First-principles data

r2SCAN with HSE06 band edges run on Mg2Pt3O8 (space group C2/m), point defect V_Mg, in equilibrium with the phases into which the crystal would decompose (remark: further charges may be stable) finished: E_form at the VBM (q = -1) = 2.87 eV, E_form at the VBM (q = -2) = 4.47 eV
r2SCAN with HSE06 band edges run on ZnInGaO4 (indium gallium zinc oxide) (space group Cmcm), point defect Mg_In, in the growth that favours it most (remark: further charges may be stable) finished: E_form at the VBM (q = +1) = 1.49 eV, E_form at the VBM (q = -1) = 2.31 eV
r2SCAN+rVV10 with HSE06 band edges run on BiIn2GaS6 (space group P21/m), In on Bi's site, in the growth that favours it most (remark: further charges may be stable) finished: E_form at the VBM (q = 0) = 0.74 eV, E_form at the VBM (q = -1) = 2.72 eV, E_form at the VBM (q = -2) = 4.97 eV
r2SCAN with HSE06 band edges run on ε-bismuth oxide, point defect Sn_Bi, in the growth that favours it most finished: E_form at the VBM (q = 0) = 1.92 eV, E_form at the VBM (q = -1) = 3.53 eV